Computed values

formula & symmetry & functional & result \\
\hline
lanthanum zirconium antimonide (La$_3$ZrSb$_5$) & P6$_3$/mcm, hexagonal & r²SCAN+rVV10 & rms atomic displacement of lanthanum per Cartesian direction at 298 K 0.090 Å; rms atomic displacement of zirconium per Cartesian direction at 298 K 0.079 Å; rms atomic displacement of antimony per Cartesian direction at 298 K 0.088 Å \\
yttrium gold antimonide (Y$_3$Au$_3$Sb$_4$) & I$\bar{4}$3d, cubic & r²SCAN & rms atomic displacement of yttrium per Cartesian direction at 298 K 0.096 Å; rms atomic displacement of gold per Cartesian direction at 298 K 0.096 Å; rms atomic displacement of antimony per Cartesian direction at 298 K 0.085 Å \\
Ca$_2$NiTeO$_6$ & P2$_1$/c, monoclinic & r²SCAN+U & rms atomic displacement of calcium per Cartesian direction at 298 K 0.080 Å; rms atomic displacement of nickel per Cartesian direction at 298 K 0.067 Å; rms atomic displacement of tellurium per Cartesian direction at 298 K 0.053 Å; rms atomic displacement of oxygen per Cartesian direction at 298 K 0.081 Å \\
CaCrB$_3$O$_7$ & Cmme, orthorhombic & r²SCAN+U & rms atomic displacement of calcium per Cartesian direction at 298 K 0.092 Å; rms atomic displacement of chromium per Cartesian direction at 298 K 0.051 Å; rms atomic displacement of boron per Cartesian direction at 298 K 0.059 Å; rms atomic displacement of oxygen per Cartesian direction at 298 K 0.063 Å \\
Li$_2$CdGeS$_4$ & Pmn2$_1$, orthorhombic & r²SCAN & rms atomic displacement of lithium per Cartesian direction at 298 K 0.146 Å; rms atomic displacement of cadmium per Cartesian direction at 298 K 0.132 Å; rms atomic displacement of germanium per Cartesian direction at 298 K 0.101 Å; rms atomic displacement of sulfur per Cartesian direction at 298 K 0.116 Å \\
aluminum tin oxide (Al$_4$SnO$_7$) & Pmn2$_1$, orthorhombic & r²SCAN & rms atomic displacement of aluminum per Cartesian direction at 298 K 0.076 Å; rms atomic displacement of tin per Cartesian direction at 298 K 0.089 Å; rms atomic displacement of oxygen per Cartesian direction at 298 K 0.095 Å \\
alpha-Dy$_2$S$_3$ & - & r²SCAN & rms atomic displacement of dysprosium per Cartesian direction at 298 K 0.081 Å; rms atomic displacement of sulfur per Cartesian direction at 298 K 0.082 Å \\
beryllium tin antimonide (BeSnSb$_2$) & I$\bar{4}$2d, tetragonal & r²SCAN+rVV10 & rms atomic displacement of beryllium per Cartesian direction at 298 K 0.109 Å; rms atomic displacement of tin per Cartesian direction at 298 K 0.101 Å; rms atomic displacement of antimony per Cartesian direction at 298 K 0.098 Å \\
Li$_4$SrCaSi$_2$O$_8$ & Pbcm, orthorhombic & r²SCAN & rms atomic displacement of lithium per Cartesian direction at 298 K 0.098 Å; rms atomic displacement of strontium per Cartesian direction at 298 K 0.087 Å; rms atomic displacement of calcium per Cartesian direction at 298 K 0.079 Å; rms atomic displacement of silicon per Cartesian direction at 298 K 0.062 Å; rms atomic displacement of oxygen per Cartesian direction at 298 K 0.082 Å \\
EuSbO$_4$ & P2$_1$/c, monoclinic & r²SCAN & rms atomic displacement of europium per Cartesian direction at 298 K 0.067 Å; rms atomic displacement of antimony per Cartesian direction at 298 K 0.054 Å; rms atomic displacement of oxygen per Cartesian direction at 298 K 0.080 Å \\
Ni2Te3O8 & C2/c & r²SCAN+U & rms atomic displacement of nickel per Cartesian direction at 298 K 0.079 Å; rms atomic displacement of tellurium per Cartesian direction at 298 K 0.079 Å; rms atomic displacement of oxygen per Cartesian direction at 298 K 0.095 Å \\
GaOCl & Pmmn, orthorhombic & r²SCAN+rVV10 & rms atomic displacement of gallium per Cartesian direction at 298 K 0.084 Å; rms atomic displacement of oxygen per Cartesian direction at 298 K 0.088 Å; rms atomic displacement of chlorine per Cartesian direction at 298 K 0.111 Å \\
yttrium copper oxide (YCuO$_3$) & Pbcm, orthorhombic & r²SCAN & rms atomic displacement of yttrium per Cartesian direction at 298 K 0.065 Å; rms atomic displacement of copper per Cartesian direction at 298 K 0.064 Å; rms atomic displacement of oxygen per Cartesian direction at 298 K 0.077 Å \\
potassium manganese bromide (KMnBr$_3$) & Pnma, orthorhombic & r²SCAN+U+rVV10 & rms atomic displacement of potassium per Cartesian direction at 298 K 0.160 Å; rms atomic displacement of manganese per Cartesian direction at 298 K 0.132 Å; rms atomic displacement of bromine per Cartesian direction at 298 K 0.133 Å \\
Al2SiTe & I-42d & r²SCAN+rVV10 & rms atomic displacement of aluminum per Cartesian direction at 298 K 0.106 Å; rms atomic displacement of silicon per Cartesian direction at 298 K 0.099 Å; rms atomic displacement of tellurium per Cartesian direction at 298 K 0.096 Å \\
filled skutterudite SrRu$_4$Sb$_{12}$ & - & r²SCAN & rms atomic displacement of strontium per Cartesian direction at 298 K 0.127 Å; rms atomic displacement of ruthenium per Cartesian direction at 298 K 0.068 Å; rms atomic displacement of antimony per Cartesian direction at 298 K 0.077 Å \\
magnesium nickel manganese oxide (Mg$_{14}$NiMnO$_{16}$) & Pmmm, orthorhombic & r²SCAN+U & rms atomic displacement of magnesium per Cartesian direction at 298 K 0.064 Å; rms atomic displacement of nickel per Cartesian direction at 298 K 0.058 Å; rms atomic displacement of manganese per Cartesian direction at 298 K 0.061 Å; rms atomic displacement of oxygen per Cartesian direction at 298 K 0.064 Å \\
cesium holmium cadmium telluride (CsHoCdTe$_3$) & Cmcm, orthorhombic & r²SCAN+rVV10 & rms atomic displacement of cesium per Cartesian direction at 298 K 0.160 Å; rms atomic displacement of holmium per Cartesian direction at 298 K 0.115 Å; rms atomic displacement of cadmium per Cartesian direction at 298 K 0.133 Å; rms atomic displacement of tellurium per Cartesian direction at 298 K 0.118 Å \\